First-principles data

With GGA-PBE, we obtain for NbP (P6<sub>3</sub>/mmc) a unit-cell volume of 63.88 Å³ and a number of atoms in the cell of 4.

Calculations on N<sub>2</sub>S<sub>4</sub>O<sub>2</sub> (P-1) with r2SCAN+rVV10 yield a conventional cell volume (Z = 2) of 289.3 Å³ and a volume per atom of 18.08 Å³.

With rigid-ion Morse (force field), we obtain for TiZr<sub>3</sub>O<sub>8</sub> (I4/mmm) a conventional cell volume of 258.9 Å³ and a number of formula units Z of 2.

Calculations on Li2PtNbO2 (P-6m2) with GGA-PBEsol yield a cell volume of 65.70 Å³ and a number of formula units Z of 1.

With PBEsol, at 300 K with vibrations, on the crystal relaxed again in that, we obtain for ZrSiS (P4/nmm) a unit-cell volume of 100.4 Å³ and a number of atoms in the cell of 6.

Calculations on In<sub>4</sub>AlP<sub>4</sub>Sb (Imm2) with BLYP yield a volume of the conventional unit cell of 569.4 Å³ and a number of atoms in the cell of 20.

Calculations on Ag3Mn3VSe8 (R-3m) with r²SCAN yield a unit cell volume (hexagonal axes) of 941.0 Å³ and a number of atoms in the cell of 45.

With GGA-PBE, we obtain for ZrIn<sub>3</sub>N<sub>4</sub> (Pm-3m) a cell volume V of 105.9 Å³ and a number of atoms in the cell of 8.

Calculations on Ga<sub>6</sub>N<sub>5</sub>P (P31m) with PET-MAD-S 1.6+D3(BJ) (machine-learned potential) yield a unit cell volume (Z = 1) of 149.8 Å³.

Calculations on Sr<sub>2</sub>PrSbO<sub>6</sub> (P2<sub>1</sub>/c) with HSE06 yield a conventional cell volume of 297.4 Å³ and a number of atoms in the cell of 20.

With HSE12, we obtain for Co (Pm-3n) a unit cell volume (8 atoms) of 95.74 Å³.

With GGA-PBEsol, we obtain for NaCl-type CdS a conventional cell volume of 157.9 Å³, a number of atoms in the cell of 8 and a volume per atom of 19.74 Å³.

Calculations on Sn<sub>2</sub>PbSiO<sub>8</sub> (C2/m) with AM05 yield a unit cell volume (Z = 2) of 274.4 Å³.

Calculations on layered perovskite Sr<sub>2</sub>TiO<sub>4</sub> with PET-MAD-S 1.6 (machine-learned potential) yield a cell volume (14 atoms) of 190.8 Å³.

With r²SCAN, we obtain for W<sub>2</sub>NbRu<sub>2</sub>Cu (P4mm) a cell volume of 88.71 Å³, a number of atoms in the cell of 6 and a volume per atom of 14.78 Å³.

Calculations on AlB<sub>5</sub>As<sub>6</sub> (P-6m2) with PBE+D3(BJ) yield a volume of the conventional unit cell of 229.1 Å³ and a number of formula units Z of 1.